First-principles data

GGA-PBEsol predicts that MoP in P-6m2 has a unit cell volume of 28.21 Å³ and a number of formula units Z of 1. rev-vdW-DF2 predicts that A7 P in R-3m has a cell volume (hexagonal axes, 6 atoms) of 96.82 Å³.